Simulation summary

formula & space group & theory & formation energy relative to the convex hull [meV per atom] & cohesive energy of the solid [eV per atom] & density of states at the Fermi energy [per eV per atom] & bare linear specific-heat coefficient γb [mJ/(mol K²)] & theoretical density [g/cm³] & experiment \\
\hline
Ti3P & P42/n & r2SCAN & 0.0 & 5.29 & 0.61 & 5.76 & 4.72 & density = 4.624 g/cm³ (X-ray) \\